DFT results

* Mg$_{9}$V$_{10}$O$_{24}$ (P-1, #2): r2SCAN+U shear modulus μ 75 GPa, Young modulus 196 GPa
* Bi$_{3}$O$_{4}$Br (P4/mmm, #123), neutral Bi vacancy (8-fold site), supercell of 32 atoms: HSE06 (remark: doubtful) calculated largest eigenvalue gap in the neighborhood of the Fermi level 0.920 eV
* Sr$_{3}$LuIrO$_{6}$ (R-3c, #167): r2SCAN with spin–orbit coupling spin-splitting energy ΔE (VB) 0.00 meV, valence-band spin-splitting coefficient α 0.00 eV Å, CB spin splitting 0.00 meV, linear spin-splitting coefficient of the conduction band 0.00 eV Å
* Mg$_{2}$ZrTiO$_{6}$ (R3, #146), under biaxial strain of +3% in the (11-20) plane: HSE06+BSE exciton binding energy (lowest direct state) 1.139 eV, first bright exciton energy E$_{X}$ 4.391 eV, threshold energy for strong absorption (10 per micrometer) 4.350 eV, reflectivity R(λ = 589 nm) 14.21 %, 589 nm refractive index 2.210